Computed values

Q: What does MACE-MPA-0 (machine-learned potential) give for HfFe2BaO6 (P4/mmm, #123)?
A: The unit-cell volume (Z = 1) is 119.8 Å³.

Q: What does GGA-PBE give for Ca2LiP (P6_3/mmc, #194)?
A: The cell volume V (Z = 2) is 209.5 Å³.